| crystal | theory | remark | result |
|---|---|---|---|
| BaMg2Bi2(0001)/BaCu2O2(001) junction | r2SCAN+rVV10 | - | ideal work of separation 1.55 J m⁻²; shortest interatomic distance across the interface 1.92 angstrom |
| lanthanum(001)–rock salt-type zirconium nitride (001) interface | r2SCAN+rVV10 | - | ideal work of separation 1.82 J m⁻²; min(W_sep, 2γ_metal) 1.68 J m⁻²; wetting angle θ 0 degrees; interfacial spacing d 2.65 angstrom |
| Fm-3m Co(111) on P63/mmc BN(0001) | r2SCAN+rVV10 | this method failed a lab check: work of separation | ideal work of separation 1.07 J m⁻² |
| Pt3Sn(111)–CrB-type vanadium monoboride (111) interface | r2SCAN+rVV10 | - | ideal work of separation 3.84 J m⁻²; min(W_sep, 2γ_metal) 3.42 J m⁻²; wetting angle θ 0 degrees; interfacial spacing d 1.75 angstrom |
| arsenic telluride (001)/SnSb2Te4(0001) junction | r2SCAN+rVV10 | - | ideal work of separation 0.31 J m⁻²; shortest interatomic distance across the interface 3.35 angstrom; interface dipole 0.08 eV |
| tantalum hemicarbide (0001)/gallium(111) junction | r2SCAN+rVV10 | - | ideal work of separation 3.70 J m⁻²; shortest interatomic distance across the interface 2.55 angstrom; contact potential difference Φ(film) − Φ(substrate) 0.623 eV |
| SrCuAs(10-10)/MgRh2O4(100) junction | r2SCAN+rVV10 | - | ideal work of separation 2.55 J m⁻²; shortest interatomic distance across the interface 1.99 angstrom |
| zinc tin arsenide (101)/silver indium sulfide (101) junction, coincidence cell 2 | r2SCAN+rVV10 | - | work of separation W_sep 0.80 J m⁻²; shortest interatomic distance across the interface 2.33 angstrom |
| ytterbium(110)/barium oxide (100) junction, coincidence cell 2 | r2SCAN+rVV10 | this method failed a lab check: work of separation | ideal work of separation 0.964 J m⁻² |
| Ag3Sn(001)/RbHoSe2(10-14) junction | r2SCAN+rVV10 | this method failed a lab check: work of separation | ideal work of separation 0.65 J m⁻² |
| yttrium oxide (110)/lead sulfide (110) junction | r2SCAN+rVV10 | - | ideal work of separation 0.81 J m⁻²; shortest interatomic distance across the interface 2.25 angstrom; interface dipole -1.03 eV |
| YZn(110)/scandium vanadate (110) junction | r2SCAN+rVV10 | this method failed a lab check: work of separation | ideal work of separation 1.99 J m⁻² |
| yttrium tantalate (001)/trigonal lanthanum oxide (01-11) junction, coincidence cell 3 | r2SCAN+rVV10 | - | ideal work of separation 1.80 J m⁻²; shortest interatomic distance across the interface 2.02 angstrom; interface dipole 1.96 eV |
| cobalt monosilicide (100)/orthorhombic perovskite barium titanate (100) junction | r2SCAN+rVV10 | this method failed a lab check: work of separation | ideal work of separation 1.49 J m⁻² |
| scandium trialuminide (111)/hafnium oxide (011) (Pbca) junction | r2SCAN+rVV10 | this method failed a lab check: work of separation | ideal work of separation 1.34 J m⁻² |
| Mo(110) on SrHfO3(001) (orthorhombic perovskite structure) | r2SCAN+rVV10 | this method failed a lab check: a work of adhesion's change between two substrates | ideal work of separation 1.93 J m⁻²; min(W_sep, 2γ_metal) 1.93 J m⁻²; wetting angle θ 115 degrees |